First-principles data

Compound, Space group, Theory, Result
AlHfSr2O6, "Fm-3m, #225", DFT-r2SCAN, electron-phonon resistivity at 300 K 32.9 uOhm cm
C6H14Cl3N2NaO8, "P-1, #2", r²SCAN+rVV10, elastic constant C24 5.0 GPa; elastic constant C25 0.3 GPa; elastic constant C26 0.6 GPa; elastic constant C34 0.3 GPa; elastic constant C35 -1.1 GPa; elastic constant C36 -0.9 GPa